Calculated properties

r2SCAN predicts that a self-trapped hole in KNbS2 [P63/mmc] (remark: no self-trapped carrier was found) has a self-trapping energy of 0.00 eV.

r2SCAN+rVV10 gives AgI [F-43m] a vibrational free energy F_vib at T = 50 K of 10 meV atom⁻¹, a vibrational free energy F_vib at T = 100 K of -3 meV atom⁻¹, a vibrational free energy F_vib at T = 200 K of -44 meV atom⁻¹, a vibrational free energy F_vib at T = 298 K of -97 meV atom⁻¹, a vibrational free energy F_vib at T = 600 K of -304 meV atom⁻¹ and a vibrational free energy F_vib at T = 1000 K of -639 meV atom⁻¹.

r2SCAN+rVV10 with HSE06 band edges gives the point defect Sb_Te in antimony(III) telluride [#12] (most favourable growth environment for this defect, position 4i, (x, y, z) = (0.43, 0, 0.14)) (remark: further charges may be stable) a defect formation energy with EF halfway between the VBM and CBM of 0.61 eV.

HSE06 gives TiTa2CrN4 [R3m] (remark: doubtful) a volume per atom of 9.9 Å³ per atom.

the study of a defect (r2SCAN+rVV10, against HSE06's band edges, with one trapped carrier's self-interaction removed) gives the point defect Cu_i in PdSiSe3 [#12] a defect formation energy (DFE) with EF at the center of the band gap, under defect-favoring growth conditions of 0.72 eV and a formation energy of the interstitial with the Fermi level at midgap, referenced to the pure element of 0.45 eV.

HSE06 gives C14H20Cl2N2Na2O7S2 [#5] a computed minimum vertical gap between the valence and conduction bands of 4.76 eV and a computed band gap with SOC of 4.73 eV.

PET-OMAD-S (machine-learned potential) predicts that In2GaNAs2 [#44] (remark: without LO-TO splitting) has a highest-frequency Γ mode without LO–TO splitting of 490 cm-1.

r2SCAN predicts that a (0 0 1)-oriented surface of LaCo4B4 [#86] (3.8 Å thick layer) has a nearest-neighbor distance averaged over all atoms of 1.971 Å, a slab thickness between the outermost nuclei of 2.321 Å and a smallest interatomic separation of 1.818 Å.

PBEsol predicts that LiK3S2 [P-4m2] has a lowest ω_opt(Γ) (< 0 if imaginary) of -104.3 cm-1, a relative permittivity εr (electronic contribution, averaged over directions) of 3.365, a n_avg (long-wavelength limit, mean over directions) of 1.834 and an extraordinary minus ordinary refractive index of -0.002.

the RPA on formation and cohesion (on r2SCAN's orbitals) predicts that Ca2Sn [Pnma] (remark: from white Sn) has a RPA energy of formation ΔEf of -0.72 eV atom⁻¹.

r2SCAN gives Na7Al3O8 [#2] an electronic part of the relative permittivity at the r²SCAN level of 2.53.

r2SCAN+rVV10 gives Sr6Sn2NF [Fm-3m] a principal component of the electric field gradient at the fluorine site of 0.00 ×10²¹ V/m².